r2SCAN meta-GGA gives Pb₂Ti₃O₈ [C2/m] (temperature: 300, carriers: electrons, doping: 19) a μ_e (AMSET, 300 K, second-best axis) of 14 cm²/Vs, a POP share of the total electron scattering rate at 300 K (pure crystal) of 99 %, an inverse electron lifetime due to polar phonons in the impurity-free crystal at 300 K of 90.5 per ps, a μ_n from AMSET at 300 K and 10¹⁹ electrons/cm³ of 16 cm²/Vs, an electrical conductivity σ calculated with AMSET for 10¹⁹ cm⁻³ electron doping at 300 K of 25 S/cm and a maximum n-type power factor along the best axis at 300 K (AMSET) of 7.8 μW/(cm K²).